Calculated properties

CuTi2O2(PO4)2 (P21/c) by r2SCAN+U -> average copper spin moment with its induced spin polarisation included 1 μ_B
Ba2CrPaS6 (P21/c) by r²SCAN -> average chromium spin moment with its induced spin polarisation included 3 μ_B
Sr3CoRu2O9 (P-3m1) by r²SCAN -> average cobalt spin moment with its induced spin polarisation included 3.08 μ_B, average ruthenium spin moment with its induced spin polarisation included 2.7 μ_B
Zr2Co2Pd (P4/mbm) by r²SCAN (remark: With all its spins parallel, the crystal lies 1.7 meV per spin above this order in r2SCAN, which is far less than in the model. So its spins don't follow the model, and none of these values can be relied on) -> average cobalt spin moment with its induced spin polarisation included 0.70 μ_B
Li4FeSbTe2O12 (P1) by r2SCAN+U -> average iron spin moment with its induced spin polarisation included 5 μ_B
YCu3Pt4O12 (Im-3) by r²SCAN -> average copper spin moment with its induced spin polarisation included 0.72 μ_B
BaEuPBr (R3m) by r2SCAN+U -> average europium spin moment with its induced spin polarisation included 6.97 μ_B
DyCr4Al8 (I4/mmm) by r²SCAN -> average chromium spin moment with its induced spin polarisation included 2.97 μ_B
CaCo4P2 (P42/mnm) by r²SCAN (remark: With all its spins parallel, the crystal lies 0.32 meV per spin above this order in r2SCAN, which is far less than in the model. So its spins don't follow the model, and none of these values can be relied on) -> average cobalt spin moment with its induced spin polarisation included 1.1 μ_B
Mg14CoVO16 (P4/mmm) by r²SCAN -> average cobalt spin moment with its induced spin polarisation included 2.91 μ_B, average vanadium spin moment with its induced spin polarisation included 2.93 μ_B
CaGdAgF6 (P-6) by r²SCAN -> average gadolinium spin moment with its induced spin polarisation included 7 μ_B
NiPdO3 (C2/c) by r2SCAN+U -> average nickel spin moment with its induced spin polarisation included 2 μ_B
Sc2ZrCu3 (P4/mmm) by r²SCAN -> average zirconium spin moment with its induced spin polarisation included 0.85 μ_B
SrV(PO4)2 (C2/m) by r2SCAN+U -> average vanadium spin moment with its induced spin polarisation included 1 μ_B
Mn2RhO6 (P-31m) by r²SCAN -> average manganese spin moment with its induced spin polarisation included 2.86 μ_B, average rhodium spin moment with its induced spin polarisation included 0.73 μ_B
FeCoGa2 (I4/mmm) by r²SCAN -> average iron spin moment with its induced spin polarisation included 2.13 μ_B